Simulation summary

r2SCAN run on Sc₃Mg₂Zn₂ (C2/m, no. 12) finished: bulk modulus = 61 GPa